## CrHfWN3 [P3m1]
PBEsol+DMFT results
Sommerfeld constant: 11.340 mJ/(mol K²)